Crystal  Symmetry  Theory  Result
LaY3Pt2  Pmc21  r2SCAN  mean Bader charge (La) 1.18 e; mean Bader charge (Y) 1.49 e; mean Bader charge (Pt) -2.82 e
LiAmSe2  R-3m  r2SCAN  mean Bader charge (Li) 0.91 e; mean Bader charge (Am) 1.62 e; mean Bader charge (Se) -1.26 e
SiAs4Te7  P-3m1  r2SCAN+rVV10  mean Bader charge (Si) 0.44 e; mean Bader charge (As) 0.18 e; mean Bader charge (Te) -0.17 e
tysonite LaF3  P-3c1, #165  r2SCAN  mean Bader charge (La) 2.41 e; mean Bader charge (F) -0.80 e
monoclinic Ca2Ni2Sn  C2/c, #15  r2SCAN  mean Bader charge (Ca) 1.32 e; mean Bader charge (Ni) -0.91 e; mean Bader charge (Sn) -0.81 e
monoclinic C15H14BrN2O3V  Pc, #7  r2SCAN+rVV10  mean Bader charge (N) -1.27 e; mean Bader charge (H) 0.10 e; mean Bader charge (V) 2.17 e; mean Bader charge (C) 0.14 e; mean Bader charge (O) -1.00 e; mean Bader charge (Br) -0.08 e
rhombohedral Ga7Sn6  R-3m, #166  r2SCAN  mean Bader charge (Ga) -0.03 e; mean Bader charge (Sn) 0.04 e
monoclinic Cs2Tl2CaCl6  C2/m, #12  r2SCAN+rVV10  mean Bader charge (Cs) 0.86 e; mean Bader charge (Tl) 0.73 e; mean Bader charge (Ca) 1.60 e; mean Bader charge (Cl) -0.79 e
monoclinic SbP2O7  P21/c, #14  r2SCAN  mean Bader charge (Sb) 2.67 e; mean Bader charge (P) 3.88 e; mean Bader charge (O) -1.49 e
orthorhombic Ba6Zn5Ga  Cmmm, #65  r2SCAN  mean Bader charge (Ba) 1.05 e; mean Bader charge (Zn) -1.00 e; mean Bader charge (Ga) -1.30 e
monoclinic Pd8InSn2  C2/m, #12  r2SCAN  mean Bader charge (Pd) -0.30 e; mean Bader charge (In) 0.78 e; mean Bader charge (Sn) 0.83 e
monoclinic KAgHfTe3  P21/m, #11  r2SCAN+rVV10  mean Bader charge (K) 0.80 e; mean Bader charge (Ag) 0.03 e; mean Bader charge (Hf) 1.86 e; mean Bader charge (Te) -0.90 e
orthorhombic WNi6Ir  Fmmm, #69  r2SCAN  mean Bader charge (W) 0.93 e; mean Bader charge (Ni) -0.04 e; mean Bader charge (Ir) -0.68 e
Ti3CrRu4  P4/mmm  r2SCAN  mean Bader charge (Ti) 1.45 e; mean Bader charge (Cr) 0.83 e; mean Bader charge (Ru) -1.30 e
hexagonal Na3Sr3GaP4  P63mc, #186  r2SCAN+rVV10  mean Bader charge (Na) 0.81 e; mean Bader charge (Sr) 1.40 e; mean Bader charge (Ga) 0.66 e; mean Bader charge (P) -1.82 e
monoclinic (C4N4S4Cl2)(PF6)  C2/c, #15  r2SCAN+rVV10  mean Bader charge (C) 0.66 e; mean Bader charge (P) 4.00 e; mean Bader charge (N) -0.99 e; mean Bader charge (S) 0.63 e; mean Bader charge (Cl) -0.11 e; mean Bader charge (F) -0.83 e
cubic Pd3Bi2S2  I213, #199  r2SCAN  mean Bader charge (Pd) -0.09 e; mean Bader charge (Bi) 0.68 e; mean Bader charge (S) -0.54 e
In2Bi  Fmmm  r2SCAN+rVV10  mean Bader charge (In) 0.10 e; mean Bader charge (Bi) -0.21 e
orthorhombic Ca2PtO4  Imma, #74  r2SCAN  mean Bader charge (Ca) 1.56 e; mean Bader charge (Pt) 1.54 e; mean Bader charge (O) -1.17 e
orthorhombic Ba4FeRuO8  Cmmm, #65  r2SCAN+U  mean Bader charge (Ba) 1.55 e; mean Bader charge (Fe) 1.88 e; mean Bader charge (Ru) 2.04 e; mean Bader charge (O) -1.27 e
monoclinic Ba5PbS6  C2/m, #12  r2SCAN+rVV10  mean Bader charge (Ba) 1.46 e; mean Bader charge (Pb) 1.04 e; mean Bader charge (S) -1.39 e
NaWO2(PO4)  P21/c  r2SCAN  mean Bader charge (Na) 0.91 e; mean Bader charge (W) 3.13 e; mean Bader charge (P) 3.90 e; mean Bader charge (O) -1.32 e
triclinic C30H16CuN6O2  P-1, #2  r2SCAN+rVV10  mean Bader charge (Cu) 1.12 e; mean Bader charge (C) 0.25 e; mean Bader charge (O) -1.18 e; mean Bader charge (N) -1.28 e; mean Bader charge (H) 0.10 e
orthorhombic CaCuAl2  Cmcm, #63  r2SCAN  mean Bader charge (Ca) 1.34 e; mean Bader charge (Cu) -2.47 e; mean Bader charge (Al) 0.57 e